Simulation summary

At the r2SCAN+U level, Rb₂MnO₃ (space group Cmcm) shows an average volume per atom of 16.8 Å3/atom. According to GGA-PBEsol, ScHSe (space group P-6m2) has an average volume per atom of 13.4 Å3/atom. According to r²SCAN, Sc₅RhAg₄ (space group P4/mmm) has an average volume per atom of 19.2 Å3/atom. At the HSE level, calcium antimonide (space group P312) shows an average volume per atom of 33.2 Å3/atom. At the r²SCAN level, CaPbCu₄O₆ (space group P2₁/m) (periodic 2/2 multilayer) shows an average volume per atom of 13.2 Å3/atom. According to GGA-PBEsol, ScPtPdIn (space group F-43m) ((111) in-plane biaxial strain of -3.6%) has an average volume per atom of 16.5 Å3/atom. At the PET-OMat-S (machine-learned potential) level, Mo3Sb7 (space group Im-3m) shows an average volume per atom of 22.6 Å3/atom. At the HSE06+D3 level, Cd₂ZnSe₂S (space group Cmc2₁) shows an average volume per atom of 24.6 Å3/atom. According to r²SCAN, Ca₂AgCuS₂F₂ (space group P-4m2) has an average volume per atom of 16.1 Å3/atom. At the r²SCAN level, ScHfAu2 (space group Fm-3m) shows an average volume per atom of 19.4 Å3/atom. At the r2SCAN+rVV10 level, Ba2CeS4 (space group Pbam) shows an average volume per atom of 29.6 Å3/atom. At the r2SCAN+rVV10 level, HgSc2SiO6 (space group P-1) shows an average volume per atom of 11.7 Å3/atom. At the r²SCAN level, BaMgCdSb₂ (space group F222) shows an average volume per atom of 31.0 Å3/atom. At the r²SCAN level, NbCo₂Al₃ (space group P4/mmm) shows an average volume per atom of 13.1 Å3/atom. According to r²SCAN, W₃TiC₄ (space group Pmm2) has an average volume per atom of 10.5 Å3/atom. According to r²SCAN, TaRu₈ (space group I4/mmm) has an average volume per atom of 14.1 Å3/atom.